{"formula": "tetragonal Hg2CdZnS4", "sg": "I-42m", "case": "Cr incorporated on the Zn sublattice", "xc": "r2SCAN with HSE06 band edges", "remark": "further charges may be stable", "unpaired electrons (charge +2)": 2, "unpaired electrons (charge +1)": 3, "unpaired electrons (charge 0)": 4}
{"formula": "hexagonal BaNiIn", "sg": "P63/mmc", "xc": "HSE03", "computed band gap [eV]": 0.0}
{"formula": "orthorhombic NiGeSb", "sg": "Pbca", "xc": "r2SCAN", "density [g/cm³]": 7.85, "energy above competing phases [meV/atom]": 44, "cohesive energy [eV/atom]": 3.83, "states at Fermi level [per eV per atom]": 0.18}
{"formula": "tetragonal LuBi2O4Cl", "sg": "P4/mmm", "xc": "r2SCAN", "elastic constant (C11) [GPa]": 184, "elastic constant (C12) [GPa]": 102, "elastic constant (C13) [GPa]": 32.5, "elastic constant (C33) [GPa]": 92.4, "elastic constant (C44) [GPa]": 25.3, "elastic constant (C66) [GPa]": 97.4}
{"formula": "InSb(110)/GeSe(100) junction", "xc": "r2SCAN+rVV10", "work of separation [J/m²]": 0.296, "shortest distance across [Å]": 3.12, "interface dipole [eV]": -0.258}
{"formula": "monoclinic AgAlSe2O8", "sg": "C2/m", "xc": "MACE-MPA-0 (machine-learned potential)", "lowest optical phonon at the zone centre (negative if imaginary) [cm⁻¹]": 30.21}
{"formula": "triclinic C8H12O2", "sg": "P-1", "xc": "r2SCAN+rVV10", "gap slope with pressure [meV/GPa]": -34.0, "computed gap slope with log volume [eV]": 0.39, "computed least direct gap slope with log volume [eV]": 0.48, "hydrostatic bulk modulus [GPa]": 11.5}
{"formula": "SbNO", "sg": "Cc", "case": "+0.5% biaxial strain in the (001) plane", "xc": "BEEF-vdW", "lowest optical phonon at the zone centre (negative if imaginary) [cm⁻¹]": 128.3}
{"formula": "La3ZnO", "sg": "Imma", "xc": "r2SCAN+rVV10", "quadrupole coupling size (O) [MHz]": 0.335, "highest NQR line (O) [MHz]": 0.097}
{"formula": "Nb2Au3", "sg": "Immm", "xc": "LDA", "density of states within about 0.2 eV of the Fermi level [states/eV per atom]": 0.737}
{"formula": "monoclinic Ge5P6", "sg": "C2/m", "xc": "HSE06", "net moment [μB/atom]": 0.0}
{"formula": "Ba2AlSe4", "sg": "P21/m", "xc": "r2SCAN+rVV10", "nearest neighbours (Al–Se) [Å]": 2.35, "nearest neighbours (Ba–Se) [Å]": 3.22}
{"formula": "hexagonal Ti3In3Al2", "sg": "P-62m", "xc": "r2SCAN+SOC", "volume [Å³/atom]": 18}
{"formula": "monoclinic CaFeAs2O7", "sg": "P21/c", "xc": "r2SCAN+U", "nearest neighbours (As–O) [Å]": 1.66, "nearest neighbours (Fe–O) [Å]": 1.99, "nearest neighbours (Ca–O) [Å]": 2.33}
{"formula": "triclinic Sr3Al4O9(010) surface", "sg": "P-1", "case": "outermost layer Sr, subsurface O, from the bulk band edges", "xc": "HSE06", "surface ionization energy [eV]": 5.7}
{"formula": "cubic RbMg13", "sg": "Fm-3c", "xc": "r2SCAN", "density [g/cm³]": 1.77, "cohesive energy [eV/atom]": 1.60, "states at Fermi level [per eV per atom]": 0.233}
{"formula": "largely disordered Al3Ir gate on amorphous Al2O3, interfacial oxygen 2 nm⁻²", "xc": "r2SCAN with HSE06 band edges", "remark": "a learned potential made the glass; doubtful", "hole barrier [eV]": 4.847}
{"formula": "triclinic C20H24CdCl2N4O10", "sg": "P-1", "xc": "r2SCAN+rVV10", "energy above hull [meV/atom]": 494, "cohesive energy [eV/atom]": 4.46, "density [g/cm³]": 1.90}
{"formula": "ZrSnO3", "sg": "R-3", "case": "holes", "xc": "r2SCAN + spin-orbit coupling", "highest power factor over relaxation time (300 K) [×10¹⁰ W/(m K² s)]": 3.2, "highest power factor over relaxation time (600 K) [×10¹⁰ W/(m K² s)]": 8.6, "highest power factor over relaxation time (900 K) [×10¹⁰ W/(m K² s)]": 15}
{"formula": "cubic BaPdS", "sg": "P213", "case": "non-spin-polarized", "xc": "r2SCAN", "volume [Å³/atom]": 24}
{"formula": "monoclinic BaRh2Si9", "sg": "C2/c", "xc": "r2SCAN", "electrons per atom (filled shells, Ba 5p)": 5.9, "band centre from the valence band top (filled shells, Ba 5p) [eV]": -13.88, "electrons per atom (filled shells, Rh 4d)": 8.4, "band centre from the valence band top (filled shells, Rh 4d) [eV]": -3.53, "electrons per atom (filled shells, Si 3p)": 2.8, "band centre from the valence band top (filled shells, Si 3p) [eV]": -4.06}
{"formula": "hexagonal lanthanum(III) oxide", "sg": "P-3m1", "case": "N–Sr defect pair (N_{O}–Sr_{La})", "xc": "r2SCAN", "remark": "the host may rearrange around N_O–Sr_La(+2)", "transition level above valence band (+3/+2) [eV]": 0.95}
{"formula": "tetragonal Ti2NbZn", "sg": "I4/mmm", "xc": "r2SCAN", "elastic constant (C11) [GPa]": 169, "elastic constant (C12) [GPa]": 130, "elastic constant (C13) [GPa]": 88.0, "elastic constant (C33) [GPa]": 179, "elastic constant (C44) [GPa]": 59.2, "elastic constant (C66) [GPa]": 109}
{"formula": "RbBS2", "sg": "R-3c", "xc": "HSE06", "computed band gap [eV]": 3.8}